Simulation summary

r2SCAN meta-GGA gives BaO5SiZr (C2/c) a formation energy from the elements of -3.38 eV atom⁻¹.
r2SCAN meta-GGA gives tricalcium dinitride (C2/m) a NN Ca–N separation of 2.32 Å.
r2SCAN+rVV10 predicts that LiNaPbSe2 (C2/m) has a valence-band density-of-states effective mass of 2.6 m₀, a NV (300 K) of 1e+20 per cm³ and an E(VB) − E(VB−1) of 0.19 eV.
HSE06 hybrid DFT gives strontium selenite (Pnma) a calculated minimum vertical gap between the valence and conduction bands of 5.76 eV.
DFT (PBEsol) predicts that Li2NaRbS2 (P4mm) has a linear birefringence (e-ray index minus o-ray index) of -0.022.
r2SCAN meta-GGA gives IrKO6Pb2 (Pnnm) a K 3p orbital occupancy per atom of 6.0, a K 3p-band center vs. EF (occupied states) of -12.94 eV, a Pb 6s orbital occupancy per atom of 1.5, a Pb 6s-band center vs. EF (occupied states) of -6.58 eV, a Pb 6p orbital occupancy per atom of 0.9 and a Pb 6p-band center vs. EF (occupied states) of -3.91 eV.
r2SCAN meta-GGA predicts that Rh6Sb3SiSr (P-6m2) (remark: metallic, and in good metals electrons carry most of the heat) has a B/G ratio of 2.25, a vl of 5.24 km s⁻¹, a transverse wave speed cT of 2.77 km s⁻¹, an average sound velocity of 3.10 km s⁻¹, a Debye temperature θD of 356 K and a theoretical minimum κL of 0.89 W/(m·K).
r2SCAN meta-GGA predicts that GaScZn2 (P3) has a formation energy from the elements of -0.44 eV atom⁻¹.
r2SCAN, corrected for spin-orbit coupling gives Re4Si7 (Cm) a formation energy from the elements of -0.39 eV atom⁻¹.
r2SCAN+rVV10 shifted to the HSE06 gap gives I5La2 (P21/m) a n(589 nm) at 26° from the a axis of 2.19, a principal refractive index at 589 nm (axis inclined 26° to c) of 2.35 and an index of refraction along b at a wavelength of 589 nm of 2.38.
r2SCAN+SOC predicts that AgPb2Br5 (C2/c) has an undoped electrical conductivity over relaxation time at 900 K of 0.00024 ×10¹⁸ per Ω m s.
r2SCAN meta-GGA predicts that Ca4MgAg3 (P4/mmm) has a Fermi-level density of states of 0.86 per eV per atom.
r2SCAN meta-GGA gives NaO8Rb3W2 (P-3m1) a frequency of the highest polar LO mode of 953 1/cm.
r2SCAN+U shifted to the HSE06 gap gives AcGeMnO5 (C2/c) a threshold energy for direct absorption of 1 per micrometer of 4.13 eV, a calculated optical absorption onset relative to Eg of 0.52 eV, a threshold energy for direct absorption of 10 per micrometer of 4.82 eV, a direct optical absorption coefficient α at λ = 589 nm of 0.00 per μm and a maximum theoretical PV efficiency for a 0.5-micrometer-thick absorber (direct absorption only) of 0.0 %.
rev-vdW-DF2 gives CuLaTe (P-6m2) a formation energy from the elements of -0.75 eV atom⁻¹.
r2SCAN meta-GGA predicts that CaF4Nd2S2 (I4/mmm) (remark: 4f levels left out) has a hull distance of 0.0 meV atom⁻¹ and a D_calc of 5.25 g cm⁻³.
DFT (PBEsol) gives the (10-11) facet of B2CaPt6 (P6/mmm) (14.4 Å film) a near-Fermi-level density of states (DOS, window half-width ≈ 0.2 eV) of 0.386 states/eV per atom.
r2SCAN meta-GGA gives PtS2V (P63/mmc) a lightness in the CIE L*a*b* color space of 72, a colour parameter a* of 3, a b* value of -2 and a CIELAB chroma of 3.
HSE06 with spin-orbit coupling gives BaBiIn2Sb (P-3m1) a SOC-included electronic gap at the HSE06 level of 0.23 eV and an E_inv (HSE06, negative for inverted bands) of -0.73 eV.
r2SCAN+rVV10 gives InSnSiSb (Pm) a formation energy from the elements of -0.03 eV atom⁻¹.
r2SCAN with HSE06's shift gives a-Al0.79B0.21Ox (remark: a learned potential made the glass) a calculated Tauc band gap of 5.951 eV and an index of refraction at 633 nm of 1.639.
r2SCAN+rVV10 with HSE06 band edges predicts that 1L InSe contacted by Pb(100) (remark: this method failed a lab check: a barrier's change between two contacts, against spectra) has a Schottky barrier Φn of 0.153 eV and a Schottky barrier Φp of 2.259 eV.
r2SCAN+rVV10 gives Br6PdRb3 (P21/c) a formation energy from the elements of -1.31 eV atom⁻¹.
r2SCAN meta-GGA predicts that Ir2LaMg4 (P42/mnm) has a Fermi-level density of states of 0.33 per eV per atom.